| Formula | Case | Functional | Deepest defect level from the nearest band edge (HSE06) [eV] |
|---|---|---|---|
| beta-V2O5 | beryllium interstitial defect (Be_i) | the study of a defect in HSE06 (on r²SCAN+rVV10's structures) | 0.77 |